Computed values

Within PET-OMat-S (machine-learned potential), tetragonal CaYRu₂Si₂ (space group #99) is found to have a formation enthalpy of -0.73 eV/atom.